Simulation summary

- Ba2Si5N8 (space group Pmn21), interstitial N: r²SCAN with HSE06 band edges E_ZPL (hole capture, initial charge -1) 2.17 eV, lattice reorganization energy λ (h⁺ capture, initial q = -1) 0.82 eV, average phonon energy ⟨ħω⟩ for hole trapping at a defect of charge -1 95 meV, Huang–Rhys factor S (lower bound, hole capture, q = -1) 8.6, classical barrier for nonradiative hole capture in charge state -1 0.55 eV, vertical emission energy for radiative hole capture by the -1 state 1.35 eV
- Cu2GaBS4 (space group I-4), S vacancy: r²SCAN with HSE06 band edges (remark: further charges may be stable) E_ZPL (hole capture, initial charge -1) 1.84 eV, lattice reorganization energy λ (h⁺ capture, initial q = -1) 0.44 eV, average phonon energy ⟨ħω⟩ for hole trapping at a defect of charge -1 27 meV, classical barrier for nonradiative hole capture in charge state -1 1.13 eV, vertical emission energy for radiative hole capture by the -1 state 1.40 eV, 300 K emission peak width (FWHM) for capture of a VBM hole by the -1 charge state 0.37 eV
- C18H12Lu2O14 (space group P-1), N on O's site, site 2i at 0.03 0.54 0.62: r²SCAN+rVV10 with HSE06 band edges E_ZPL (hole capture, initial charge -1) 2.75 eV, lattice reorganization energy λ (h⁺ capture, initial q = -1) 0.97 eV, average phonon energy ⟨ħω⟩ for hole trapping at a defect of charge -1 92 meV, classical barrier for nonradiative hole capture in charge state -1 0.81 eV, vertical emission energy for radiative hole capture by the -1 state 1.77 eV, 300 K emission peak width (FWHM) for capture of a VBM hole by the -1 charge state 0.73 eV
- GaAl3O6 (space group R-3), Ga vacancy: r²SCAN with HSE06 band edges (remark: further charges may be stable) zero-phonon line for electron capture in charge state -2 3.68 eV, Franck-Condon shift d_FC for capture of an electron by a center of charge -2 1.44 eV, mean phonon energy ħω for electron capture at q = -2 79 meV, lower bound on the electron–phonon coupling strength (Huang–Rhys S) for electron capture at defect charge -2 18.3, classical nonradiative multiphonon (NMP) barrier for electron capture in charge state -2 0.87 eV, PL peak position for radiative electron capture by the -2 charge state 2.24 eV
- wolframite-type magnesium wolframate, Al_Mg center: r²SCAN with HSE06 band edges (remark: further charges may be stable) E_ZPL (hole capture, initial charge 0) 3.98 eV, lattice reorganization energy λ (h⁺ capture, initial q = 0) 0.92 eV, average phonon energy ⟨ħω⟩ for hole trapping at a defect of charge 0 81 meV, Huang–Rhys factor S (lower bound, hole capture, q = 0) 11.3, classical barrier for nonradiative hole capture in charge state 0 2.54 eV, vertical emission energy for radiative hole capture by the 0 state 3.06 eV
- bixbyite yttrium(III) oxide, Ba_Y center, site 8a at 0 0 0: DD-RSH-CAM (remark: further charges may be stable) zero-phonon line for electron capture in charge state 0 5.05 eV, Franck-Condon shift d_FC for capture of an electron by a center of charge 0 1.36 eV, mean phonon energy ħω for electron capture at q = 0 47 meV, lower bound on the electron–phonon coupling strength (Huang–Rhys S) for electron capture at defect charge 0 28.6, classical nonradiative multiphonon (NMP) barrier for electron capture in charge state 0 2.51 eV, PL peak position for radiative electron capture by the 0 charge state 3.69 eV
- cubic sodium yttrium ruthenium hydride NaYRuH6 (space group F-43m), Y_Ru center: r²SCAN with HSE06 band edges (remark: further charges may be stable) E_ZPL (hole capture, initial charge 0) 3.24 eV, lattice reorganization energy λ (h⁺ capture, initial q = 0) 0.54 eV, average phonon energy ⟨ħω⟩ for hole trapping at a defect of charge 0 48 meV, classical barrier for nonradiative hole capture in charge state 0 3.33 eV, vertical emission energy for radiative hole capture by the 0 state 2.69 eV, 300 K emission peak width (FWHM) for capture of a VBM hole by the 0 charge state 0.44 eV
- Sr2DyNbO6 (space group P21/c), Dy on Nb's site: r²SCAN with HSE06 band edges (remark: further charges may be stable) zero-phonon line for electron capture in charge state -1 3.57 eV, Franck-Condon shift d_FC for capture of an electron by a center of charge -1 0.90 eV, mean phonon energy ħω for electron capture at q = -1 48 meV, lower bound on the electron–phonon coupling strength (Huang–Rhys S) for electron capture at defect charge -1 18.6, classical nonradiative multiphonon (NMP) barrier for electron capture in charge state -1 1.98 eV, PL peak position for radiative electron capture by the -1 charge state 2.67 eV
- tetragonal strontium lanthanum gallate (space group I4mm), Ga_La center: r²SCAN with HSE06 band edges zero-phonon line for electron capture in charge state +1 3.91 eV, Franck-Condon shift d_FC for capture of an electron by a center of charge +1 1.09 eV, mean phonon energy ħω for electron capture at q = +1 42 meV, lower bound on the electron–phonon coupling strength (Huang–Rhys S) for electron capture at defect charge +1 25.9, classical nonradiative multiphonon (NMP) barrier for electron capture in charge state +1 1.84 eV, PL peak position for radiative electron capture by the +1 charge state 2.83 eV
- orthorhombic strontium zinc sulfide Sr2ZnS3 (space group Pnma), Li_Zn center: r²SCAN with HSE06 band edges zero-phonon line for electron capture in charge state 0 2.82 eV, Franck-Condon shift d_FC for capture of an electron by a center of charge 0 0.67 eV, mean phonon energy ħω for electron capture at q = 0 28 meV, lower bound on the electron–phonon coupling strength (Huang–Rhys S) for electron capture at defect charge 0 23.8, classical nonradiative multiphonon (NMP) barrier for electron capture in charge state 0 1.75 eV, PL peak position for radiative electron capture by the 0 charge state 2.16 eV
- cubic barium gallium niobium oxide Ba2GaNbO6 (space group Fm-3m), H_i center: r²SCAN with HSE06 band edges E_ZPL (hole capture, initial charge 0) 3.92 eV, lattice reorganization energy λ (h⁺ capture, initial q = 0) 0.89 eV, average phonon energy ⟨ħω⟩ for hole trapping at a defect of charge 0 78 meV, Huang–Rhys factor S (lower bound, hole capture, q = 0) 11.4, classical barrier for nonradiative hole capture in charge state 0 2.58 eV, vertical emission energy for radiative hole capture by the 0 state 3.03 eV
- RbSmMo2O8 (space group Pbcn), Zr on Sm's site: r²SCAN with HSE06 band edges (remark: further charges may be stable) E_ZPL (hole capture, initial charge 0) 4.27 eV, lattice reorganization energy λ (h⁺ capture, initial q = 0) 0.54 eV, average phonon energy ⟨ħω⟩ for hole trapping at a defect of charge 0 67 meV, classical barrier for nonradiative hole capture in charge state 0 6.40 eV, vertical emission energy for radiative hole capture by the 0 state 3.73 eV, 300 K emission peak width (FWHM) for capture of a VBM hole by the 0 charge state 0.48 eV
- Bi3InO6 (space group R-3), interstitial Bi: r²SCAN with HSE06 band edges (remark: further charges may be stable) E_ZPL (hole capture, initial charge +1) 1.78 eV, lattice reorganization energy λ (h⁺ capture, initial q = +1) 0.83 eV, average phonon energy ⟨ħω⟩ for hole trapping at a defect of charge +1 41 meV, Huang–Rhys factor S (lower bound, hole capture, q = +1) 20.5, classical barrier for nonradiative hole capture in charge state +1 0.27 eV, vertical emission energy for radiative hole capture by the +1 state 0.95 eV
- rocksaline MgMoN2, N_Mo center: r²SCAN with HSE06 band edges E_ZPL (hole capture, initial charge -2) 0.95 eV, lattice reorganization energy λ (h⁺ capture, initial q = -2) 0.15 eV, average phonon energy ⟨ħω⟩ for hole trapping at a defect of charge -2 77 meV, Huang–Rhys factor S (lower bound, hole capture, q = -2) 1.9, classical barrier for nonradiative hole capture in charge state -2 1.08 eV, vertical emission energy for radiative hole capture by the -2 state 0.80 eV
- NASICON-type NaHf2(AsO4)3, Al_Hf center: r²SCAN with HSE06 band edges (remark: further charges may be stable) zero-phonon line for electron capture in charge state 0 4.52 eV, Franck-Condon shift d_FC for capture of an electron by a center of charge 0 1.42 eV, mean phonon energy ħω for electron capture at q = 0 70 meV, lower bound on the electron–phonon coupling strength (Huang–Rhys S) for electron capture at defect charge 0 20.3, classical nonradiative multiphonon (NMP) barrier for electron capture in charge state 0 1.70 eV, PL peak position for radiative electron capture by the 0 charge state 3.10 eV
- zinc-blende ZnS, Fe_Zn center: r²SCAN with HSE06 band edges zero-phonon line for electron capture in charge state +1 2.28 eV, Franck-Condon shift d_FC for capture of an electron by a center of charge +1 0.27 eV, mean phonon energy ħω for electron capture at q = +1 31 meV, lower bound on the electron–phonon coupling strength (Huang–Rhys S) for electron capture at defect charge +1 8.8, classical nonradiative multiphonon (NMP) barrier for electron capture in charge state +1 3.69 eV, PL peak position for radiative electron capture by the +1 charge state 2.01 eV
- 2H-stannic sulfide (space group P-3m1), S_i center: r²SCAN+rVV10 with HSE06 band edges zero-phonon line for electron capture in charge state +1 1.37 eV, Franck-Condon shift d_FC for capture of an electron by a center of charge +1 0.30 eV, mean phonon energy ħω for electron capture at q = +1 31 meV, lower bound on the electron–phonon coupling strength (Huang–Rhys S) for electron capture at defect charge +1 9.5, classical nonradiative multiphonon (NMP) barrier for electron capture in charge state +1 0.97 eV, PL peak position for radiative electron capture by the +1 charge state 1.07 eV
- trirutile-type lithium hexafluorogermanate, S_F center, site 8j at 0.31 0.31 0.35: r²SCAN with HSE06 band edges (remark: further charges may be stable) E_ZPL (hole capture, initial charge -1) 5.62 eV, lattice reorganization energy λ (h⁺ capture, initial q = -1) 1.42 eV, average phonon energy ⟨ħω⟩ for hole trapping at a defect of charge -1 62 meV, Huang–Rhys factor S (lower bound, hole capture, q = -1) 23.0, classical barrier for nonradiative hole capture in charge state -1 3.09 eV, vertical emission energy for radiative hole capture by the -1 state 4.19 eV
- rhombohedral CaSi(BO3)2 (space group R-3), B_Si center: r²SCAN with HSE06 band edges (remark: further charges may be stable) zero-phonon line for electron capture in charge state 0 5.80 eV, Franck-Condon shift d_FC for capture of an electron by a center of charge 0 0.98 eV, mean phonon energy ħω for electron capture at q = 0 100 meV, lower bound on the electron–phonon coupling strength (Huang–Rhys S) for electron capture at defect charge 0 9.8, classical nonradiative multiphonon (NMP) barrier for electron capture in charge state 0 5.93 eV, PL peak position for radiative electron capture by the 0 charge state 4.82 eV
- tetragonal silver magnesium aluminum telluride AgMg2AlTe4 (space group I-42m), V_Te center: r²SCAN+rVV10 with HSE06 band edges E_ZPL (hole capture, initial charge -1) 1.90 eV, lattice reorganization energy λ (h⁺ capture, initial q = -1) 0.36 eV, average phonon energy ⟨ħω⟩ for hole trapping at a defect of charge -1 22 meV, Huang–Rhys factor S (lower bound, hole capture, q = -1) 16.5, classical barrier for nonradiative hole capture in charge state -1 1.61 eV, vertical emission energy for radiative hole capture by the -1 state 1.54 eV
- rhombohedral calcium scandium titanium oxide CaSc2TiO6 (space group R3), V_Ti center: r²SCAN with HSE06 band edges zero-phonon line for electron capture in charge state -3 3.01 eV, Franck-Condon shift d_FC for capture of an electron by a center of charge -3 1.05 eV, mean phonon energy ħω for electron capture at q = -3 54 meV, lower bound on the electron–phonon coupling strength (Huang–Rhys S) for electron capture at defect charge -3 19.5, classical nonradiative multiphonon (NMP) barrier for electron capture in charge state -3 0.92 eV, PL peak position for radiative electron capture by the -3 charge state 1.96 eV
- orthorhombic magnesium diselenite (space group Pbcn), Li_i center: r²SCAN with HSE06 band edges (remark: further charges may be stable) E_ZPL (hole capture, initial charge 0) 2.86 eV, lattice reorganization energy λ (h⁺ capture, initial q = 0) 1.67 eV, average phonon energy ⟨ħω⟩ for hole trapping at a defect of charge 0 45 meV, Huang–Rhys factor S (lower bound, hole capture, q = 0) 36.8, classical barrier for nonradiative hole capture in charge state 0 0.21 eV, vertical emission energy for radiative hole capture by the 0 state 1.19 eV
- tetragonal magnesium mercury cadmium sulfide MgHgCd2S4 (space group I-42m), V_Hg center: r²SCAN+rVV10 with HSE06 band edges (remark: further charges may be stable) zero-phonon line for electron capture in charge state -1 0.98 eV, Franck-Condon shift d_FC for capture of an electron by a center of charge -1 0.56 eV, mean phonon energy ħω for electron capture at q = -1 23 meV, lower bound on the electron–phonon coupling strength (Huang–Rhys S) for electron capture at defect charge -1 24.9, classical nonradiative multiphonon (NMP) barrier for electron capture in charge state -1 0.08 eV, PL peak position for radiative electron capture by the -1 charge state 0.42 eV
- BaGeSi3O9 (space group P-6c2), Al on Ge's site: r²SCAN with HSE06 band edges (remark: further charges may be stable) zero-phonon line for electron capture in charge state 0 4.30 eV, Franck-Condon shift d_FC for capture of an electron by a center of charge 0 1.26 eV, mean phonon energy ħω for electron capture at q = 0 84 meV, lower bound on the electron–phonon coupling strength (Huang–Rhys S) for electron capture at defect charge 0 14.9, classical nonradiative multiphonon (NMP) barrier for electron capture in charge state 0 1.83 eV, PL peak position for radiative electron capture by the 0 charge state 3.04 eV